Simulation summary

At the r²SCAN level, CePt₃ (No. 221) shows a plasma frequency of 0.83 eV, a root-mean-square Fermi velocity of 0.98 ×10⁵ m/s and a figure of merit ρ0λ of 86.5 ×10⁻¹⁶ Ω m².

At the r²SCAN level, La₄Zr₃O₁₂ (No. 2) (temperature: 300 K) shows a κ_lat of 4.5 W/(m·K), a lattice thermal conductivity κ_pure of isotopically pure material of 4.5 W/(m·K), a κph with boundary scattering for 100 nm grains of 3.1 W/(m·K), a lattice contribution to the thermal diffusivity of 2.0 mm²/s, an isochoric heat capacity per unit volume of 2.26 MJ/(m³ K) and a heat-capacity-weighted relative anharmonic linewidth (% of phonon frequency) of 2.6.

According to r2SCAN+U+rVV10, UTiBr₆ (No. 12) has a number of electrons in occupied 6d states per U atom of 2.1, a number of electrons in occupied 5f states per U atom of 2.9, a normalized first moment of the occupied U 5f projected density of states about the VBM of -0.89 eV, a number of electrons in occupied 3d states per Ti atom of 2.6, a normalized first moment of the occupied Ti 3d projected density of states about the VBM of -1.58 eV and a number of electrons in occupied 4p states per Br atom of 5.3.

At the SevenNet-0 (machine-learned potential) level, Hf₂ZrSiC₄ (No. 156) (P3m1-ordered, unlike-pair fraction 10%) shows a configurational energy relative to the ordered P3m1 structure containing 20% unlike pairs of 3.278 meV/atom.

According to r2SCAN+rVV10, TlOsHCl₆ (No. 8) has a distance to the convex hull of 55 meV/atom, a cohesive energy Ec of 3.13 eV per atom, a crystallographic density Dx of 4.41 g/cm3 and a formation energy with SOC of -0.761 eV per atom.

According to r²SCAN, Hf₂CN (No. 59) has a λe-ph of 0.370 and an electronic MFP λe (T = 300 K) of 11.82 nm.

According to r²SCAN, Ti₂Ni₉As (No. 123) has a formation energy from the elements of -0.35 eV per atom.

According to DFT-LDA, AlP (P42/mnm) has a lowest optical-branch frequency at the BZ center (negative for an imaginary mode) of 38.91 cm⁻¹.

According to r²SCAN, CuScSnSeS2 (Cmcm) has an absolute value of the nuclear quadrupole coupling constant of scandium of 6.78 MHz, a highest Sc NQR frequency of 1.44 MHz, a Vzz(Sn) of 5.72 ×10²¹ V/m², a ηQ(Sn) of 0.10, a Vzz(Se) of -9.89 ×10²¹ V/m² and a ηQ(Se) of 0.74.

At the r2SCAN+rVV10 level, C₁₂H₉CdCl₂N₃ (No. 2) shows a Vzz(Cd) of -4.24 ×10²¹ V/m² and a ηQ(Cd) of 0.74.

At the r2SCAN+rVV10 level, La₄RuTe₃ (No. 13) shows an average atomic basin volume of lanthanum from Bader analysis of 24.4 Å3, an average atomic basin volume of ruthenium from Bader analysis of 34.4 Å3 and an average atomic basin volume of tellurium from Bader analysis of 43.6 Å3.

At the r²SCAN level, BeCd₃S₂Te₂ (No. 160) shows a lowest optical-branch frequency at the BZ center (negative for an imaginary mode) of 23.80 cm⁻¹.